First-principles data

| Compound | Symmetry | System | Functional | Remark | Result | experimental value |
|---|---|---|---|---|---|---|
| α-calcium metal | - | - | r2SCAN | - | ρ_calc 1.54 g/cm3; density of states at the Fermi energy 1.245 per eV per atom | density 1550 kg/m³ (α fcc, 298 K) |
| In₂GaAlSbP₃ | Pm | - | LDA | doubtful: it includes the strain energy of another functional's geometry | formation energy from the elements -0.26 eV atom⁻¹ | - |
| ScAg4In | F-43m | - | r2SCAN | - | unscreened intraband plasma energy 1.58 eV; first (lowest) plasmon energy 9.17 eV; Q_LSP (−ε′/ε″) at 633 nm 0.68; solar absorptance αs (opaque) 29 %; daylight transmittance of a 10 nm film 18 %; average interband ε₂ between 800 and 2500 nm 68 | - |
| Al₂Co₇Ni | P3m1 | at 20 GPa | r2SCAN | - | net spin moment 1.12 μ_B/atom | - |
| pyrite platinum dinitride | - | hole carriers | r2SCAN+SOC | - | Seebeck coefficient (1e+18 cm⁻³ doping, 300 K) 528 μV K⁻¹; Seebeck coefficient (1e+19 cm⁻³ doping, 300 K) 332 μV K⁻¹; Seebeck coefficient (1e+20 cm⁻³ doping, 300 K) 156 μV K⁻¹; Seebeck coefficient (1e+21 cm⁻³ doping, 300 K) 61 μV K⁻¹ | - |
| Ba₂(O₂)F₆ | P1̄ | - | HSE06 | - | largest absolute integrated magnetization in any F atomic sphere 0.48 Bohr magnetons; largest absolute integrated magnetization in any O atomic sphere 0.30 Bohr magnetons | - |
| CsPdO₆Br | P312 | +0.75% (112̄0) biaxial strain | DD-r2SCANH | - | calculated min. direct gap 3.863 eV | - |
| wurtz-stannite Ag₂CdGeS₄ | - | - | r2SCAN | signs depend on the cell's orientation | ionic part of the EO coefficient r33 -1.49 pm/V; ionic part of the EO coefficient r23 1.23 pm/V; ionic part of the EO coefficient r42 0.68 pm/V; ionic part of the EO coefficient r51 1.14 pm/V; ionic part of the EO coefficient r13 0.84 pm/V | - |